## Bi2TeS3 (space group P1)
DFT (PBEsol) results
volume of the unit cell: 344.7 Å³
number of formula units Z: 2
volume per atom: 28.73 Å³

## MgCd2ZnTe4 (space group I-4)
PBE+D3(BJ) results
volume of the conventional unit cell: 526.6 Å³
number of formula units Z: 2

## Sc4Ru2InAl (space group Pmmm)
DFT (PBE) results
volume of the unit cell: 151.1 Å³
number of atoms in the cell: 8
volume per atom: 18.89 Å³

## Ti47VGe47Si (space group Pm)
DFT (r2SCAN) results
unit cell volume: 1525 Å³
number of formula units Z: 1

## cesium iodate (space group R3m)
DFT (r2SCAN) results
unit cell volume (hexagonal axes): 309.3 Å³
number of formula units Z: 3

## YBi3C6N12 (space group R3)
MACE-MPA-0 (machine-learned potential) results
unit cell volume (hexagonal axes): 1140 Å³
number of formula units Z: 3
volume per atom: 17.28 Å³

## SnGeSi7C3 (space group Cm)
DFT (r2SCAN) results
cell volume: 377.0 Å³
number of atoms in the cell: 24

## CsSnIBr2 perovskite (space group P4/mmm)
PET-MAD-S 1.6 (machine-learned potential) results
volume of the conventional unit cell (Z = 1): 211.2 Å³
volume per atom: 42.25 Å³

## Cs4Cu3AgO4 (space group Fmm2)
MACE-MPA-0 (machine-learned potential) results
conventional cell volume (48 atoms): 1264 Å³

## MgGa2C2 (space group P-6)
DFT (r2SCAN) results
cell volume: 1153 Å³
number of atoms in the cell: 75
volume per atom: 15.37 Å³

## ZrMoSi2 (space group Pmc2_1)
DFT (PBEsol) results
volume of the unit cell: 124.2 Å³
number of formula units Z: 2
volume per atom: 15.53 Å³

## Ga3BNAs3 (space group Amm2)
DFT (PBEsol) results
conventional cell volume (Z = 2): 274.9 Å³

## W4Rh (space group I4/mmm)
rev-vdW-DF2 results
unit cell volume (Z = 2): 155.5 Å³

## fcc elemental silver
AM05 results
cell volume V: 66.69 Å³
number of atoms in the cell: 4
volume per atom: 16.67 Å³

## MgBeSiO4 (space group I-4)
DFT (r2SCAN) results
volume of the conventional unit cell (Z = 2): 142.7 Å³

## Rb2NaLiTe2 (space group P-4m2)
DFT (r2SCAN) results
volume of the conventional unit cell: 211.6 Å³
number of formula units Z: 1